Simulation summary

rhombohedral BaTiF6(10-10) deposited on monoclinic BiVO4(010)
functional: r²SCAN+rVV10
interfacial work of separation: 0.515 J m⁻²
minimum interfacial distance: 2.51 angstrom
interface dipole Δ: -0.280 eV

Au(001) deposited on Hf-terminated SrHfO3(010) (orthorhombic perovskite structure)
functional: r²SCAN+rVV10
remark: this method failed a lab check: a work of adhesion's change between two substrates
interfacial work of separation: 1.11 J m⁻²
adhesion energy Wad (capped at twice the metal's surface energy): 1.11 J m⁻²
contact angle θ: 102 deg